Calculated properties

| Crystal | Symmetry | Theory | Result |
|---|---|---|---|
| TiMo5Ga2 | P-4m2 | r²SCAN | volume of the unit cell 121.2 Å³; number of atoms in the cell 8 |
| CsNaHfSe3 | Cmcm | r2SCAN+rVV10 | volume of the unit cell (24 atoms) 762.7 Å³; volume per atom 31.78 Å³ |
| Ac4AsS3 | C2/m, #12 | r²SCAN | volume of the unit cell (Z = 2) 474.1 Å³ |
| Na2HgO2 | I4/mmm, #139 | r²SCAN | volume of the unit cell 152.6 Å³; number of atoms in the cell 10 |
| MgSnP2 | I-42d | r²SCAN | volume of the unit cell 399.0 Å³; number of atoms in the cell 16; volume per atom 24.94 Å³ |
| VWSi4 | Cmmm | PBE | volume of the unit cell (12 atoms) 160.5 Å³ |
| Mn2As | P4/nmm, #129 | PET-OMat-S (machine-learned potential) | volume of the unit cell 83.19 Å³; number of atoms in the cell 6; volume per atom 13.87 Å³ |
| KFeSb | P4/nmm, #129 | r2SCAN+rVV10 | volume of the unit cell (Z = 2) 161.3 Å³ |
| delta-Pd2Al3 | - | LDA | volume of the unit cell 76.98 Å³; number of formula units Z 1 |
| Co2PtNiAlSi | I212121, #24 | r²SCAN | volume of the unit cell 320.2 Å³; number of atoms in the cell 24 |
| Sn2TeSe | Pmc21 | r2SCAN+rVV10 | volume of the unit cell 240.4 Å³; number of formula units Z 2 |
| SnSe | Pm-3m, #221 | r²SCAN | volume of the unit cell (2 atoms) 49.33 Å³; volume per atom 24.67 Å³ |
| K2Pb2Te3 | R3, #146 | r²SCAN | volume of the unit cell (hexagonal axes) 1631 Å³; number of formula units Z 6 |
| Li2SrGeS3Se | Cm, #8 | r²SCAN | volume of the unit cell (Z = 2) 349.1 Å³ |
| CdZn3Te4 | Pm, #6 | PBEsol | volume of the unit cell 235.9 Å³; number of formula units Z 1 |
| BiMg30O32 | P4/mmm, #123 | r²SCAN | volume of the unit cell 610.5 Å³; number of atoms in the cell 63 |
| Y3Ir2Si3 | Cmcm, #63 | r²SCAN | volume of the unit cell 608.3 Å³; number of formula units Z 4 |
| Ti4BiN2S | P-6m2 | PET-OMAD-S (machine-learned potential) | volume of the unit cell 107.1 Å³; number of formula units Z 1 |
| MgCdSSe | P3m1, #156 | SevenNet-l3i5+D3(BJ) (machine-learned potential) | volume of the unit cell (4 atoms) 101.7 Å³; volume per atom 25.42 Å³ |
| PbSi5Ge6 | Cm, #8 | SevenNet-l3i5 (machine-learned potential) | volume of the unit cell (24 atoms) 562.7 Å³ |
| SiCl3 | R-3 | vdW-DF2 | volume of the unit cell (hexagonal axes, Z = 6) 686.9 Å³; volume per atom 28.62 Å³ |
| TaGaAs | P4/nmm, #129 | PBEsol | volume of the unit cell (Z = 2) 99.31 Å³; volume per atom 16.55 Å³ |
| PtPdTe4 | P21/c | PBEsol | volume of the unit cell 285.4 Å³; number of formula units Z 2 |
| CaBe(OH)4 | Cc, #9 | r²SCAN | volume of the unit cell (Z = 4) 327.6 Å³; volume per atom 8.190 Å³ |